DFT results

- AgHg3SbO6 (R-3c): r2SCAN, harmonic, at constant volume harmonic heat capacity at 298 K by r2SCAN 224 J/(mol K)
- RbKPdP2 (Cmcm), element: Rb: r2SCAN+rVV10, harmonic, at constant volume harmonic heat capacity at 298 K by r2SCAN 116.5 J/(mol K)
- double perovskite Ba2ScSbO6, element: Sb: r2SCAN, harmonic, at constant volume harmonic heat capacity at 298 K by r2SCAN 202 J/(mol K)
- ScRuSb (Pnma), element: Sb: r2SCAN, harmonic, at constant volume harmonic heat capacity at 298 K by r2SCAN 70.2 J/(mol K)
- 2H-WSe2: r2SCAN+rVV10, harmonic, at constant volume harmonic heat capacity at 298 K by r2SCAN 69.3 J/(mol K) [measured: heat capacity 72.6 J/(mol K) (298.15 K)]
- Fr2CsTe2 (R-3m): r2SCAN+rVV10, harmonic, at constant volume harmonic heat capacity at 298 K by r2SCAN 124.0 J/(mol K)
- KCdP (P6_3/mmc), element: K: r2SCAN, harmonic, at constant volume harmonic heat capacity at 298 K by r2SCAN 71.1 J/(mol K)
- Ga2Al4O9 (P-3c1): r2SCAN, harmonic, at constant volume harmonic heat capacity at 298 K by r2SCAN 249 J/(mol K)
- SrMg2Bi2 (P-3m1): r2SCAN+rVV10, harmonic, at constant volume harmonic heat capacity at 298 K by r2SCAN 119.5 J/(mol K)
- In2Al2Si3O10 (Fdd2): r2SCAN+rVV10, harmonic, at constant volume harmonic heat capacity at 298 K by r2SCAN 280 J/(mol K)
- LiBeBO3 (P-1): r2SCAN, harmonic, at constant volume harmonic heat capacity at 298 K by r2SCAN 83.4 J/(mol K)
- rock-salt YTe (Fm-3m): r2SCAN+rVV10, harmonic, at constant volume harmonic heat capacity at 298 K by r2SCAN 48.6 J/(mol K)
- KBS2 (C2/c): r2SCAN+rVV10, harmonic, at constant volume harmonic heat capacity at 298 K by r2SCAN 80.8 J/(mol K)
- PdAg15H2 (I4/mmm), element: H: r2SCAN, harmonic, at constant volume harmonic heat capacity at 298 K by r2SCAN 416 J/(mol K)
- SrMgPd (P4/nmm): r2SCAN, harmonic, at constant volume harmonic heat capacity at 298 K by r2SCAN 71.7 J/(mol K)
- half-Heusler HfCoSb, element: Sb: r2SCAN, harmonic, at constant volume harmonic heat capacity at 298 K by r2SCAN 70.2 J/(mol K)
- K2TaSbO6 (Fm-3m), element: Sb: r2SCAN, harmonic, at constant volume harmonic heat capacity at 298 K by r2SCAN 196 J/(mol K)
- Cs2Li2ZrTe4 (C2/m): r2SCAN, harmonic, at constant volume harmonic heat capacity at 298 K by r2SCAN 213.3 J/(mol K)
- BeCN2 (Cmc21): r2SCAN, harmonic, at constant volume harmonic heat capacity at 298 K by r2SCAN 42.8 J/(mol K)
- SrPtSi (P2_13): r2SCAN, harmonic, at constant volume harmonic heat capacity at 298 K by r2SCAN 69.3 J/(mol K)
- Pd3W4Se4S10 (C2): r2SCAN+rVV10, harmonic, at constant volume harmonic heat capacity at 298 K by r2SCAN 460 J/(mol K)
- AlTeBr3Cl4 (P213): r2SCAN+D4, harmonic, at constant volume harmonic heat capacity at 298 K by r2SCAN 207.9 J/(mol K)
- FrRa2SbBr2 (P-3m1): r2SCAN+rVV10, harmonic, at constant volume harmonic heat capacity at 298 K by r2SCAN 148.2 J/(mol K)
- NaSnP (R3m): r2SCAN+rVV10, harmonic, at constant volume harmonic heat capacity at 298 K by r2SCAN 70.2 J/(mol K)
- Ta2N3 (P-4m2): r2SCAN, harmonic, at constant volume harmonic heat capacity at 298 K by r2SCAN 87.5 J/(mol K)
- LuAgTe2 (P-3m1): r2SCAN+rVV10, harmonic, at constant volume harmonic heat capacity at 298 K by r2SCAN 98.0 J/(mol K)
- NaTlS2 (I4/mcm), element: Na: r2SCAN, harmonic, at constant volume harmonic heat capacity at 298 K by r2SCAN 94.8 J/(mol K)
- ScCo2Si2 (I4/mmm), element: Sc: r2SCAN+rVV10, harmonic, at constant volume harmonic heat capacity at 298 K by r2SCAN 105.0 J/(mol K)
- Mg3Sc2Si3O12 (Pnma): r2SCAN, harmonic, at constant volume harmonic heat capacity at 298 K by r2SCAN 334 J/(mol K)
- La2CF (R-3m): r2SCAN+rVV10, harmonic, at constant volume harmonic heat capacity at 298 K by r2SCAN 91.2 J/(mol K)
- Th2BiSb (P4/mmm): r2SCAN, harmonic, at constant volume harmonic heat capacity at 298 K by r2SCAN 98.0 J/(mol K)
- BePo (P6_3mc): r2SCAN, harmonic, at constant volume harmonic heat capacity at 298 K by r2SCAN 42.6 J/(mol K)